Computed values

Formula  Space group  Case  Theory  Result
Rb2CO3  P21/c  -  DFT (r2SCAN)  average atomic basin volume of rubidium from Bader analysis 25.5 Å3; average atomic basin volume of carbon from Bader analysis 3.6 Å3; average atomic basin volume of oxygen from Bader analysis 17.3 Å3
P-3m1 SnS2(0001) on P-3m1 Ge2Sb2Te5(0001)  -  -  r²SCAN+rVV10 with HSE06 band edges  valence band offset Ev(film) − Ev(substrate) -2.08 eV; conduction band offset Ec(film) − Ec(substrate) -0.132 eV
silicon dioxide  Ibam  holes in the valence band  HSE06 + SOC  S (600 K, doping 1e+18 cm⁻³) 832 μV K⁻¹; S (600 K, doping 1e+19 cm⁻³) 633 μV K⁻¹; S (600 K, doping 1e+20 cm⁻³) 435 μV K⁻¹; S (600 K, doping 1e+21 cm⁻³) 236 μV K⁻¹
ilmenite CdSnO3  R-3  +2.4% biaxial strain in the (10-10) plane  DFT (PBEsol)  lowest ω_opt(Γ) (< 0 if imaginary) 93.99 cm-1
InAu2SbSe4  P1  for T = 300 K  r²SCAN+rVV10  a-axis lattice thermal conductivity of a single 100 nm grain 0.34 W m⁻¹ K⁻¹; lattice thermal conductivity κL of an individual 100 nm crystallite along the b axis 0.45 W m⁻¹ K⁻¹; single-grain lattice thermal conductivity κl (c axis, 100 nm grain) 0.42 W m⁻¹ K⁻¹
yttrium metaborate  Ibam  Y self-interstitial (Y_i)  r²SCAN with HSE06 band edges  ZPL for capture of a valence-band hole (initial charge state 0) 5.08 eV; dFC (hole capture, initial charge state 0) 1.11 eV; avg. phonon energy (h⁺ capture at q = 0) 69 meV; lower-bound Huang-Rhys factor for capture of a hole by the defect with charge 0 16.1; classical hole capture barrier (q = 0) 3.53 eV; PL peak position for radiative hole capture by the 0 charge state 3.97 eV
cubic cadmium telluride  -  Te self-interstitial (Te_i)  r²SCAN+rVV10 with HSE06 band edges  emission linewidth at 300 K for electron capture by the +1 charge state 0.22 eV
InAgIrMg  F-43m  -  hybrid DFT (HSE06)  V/N 17.1 Å³ per atom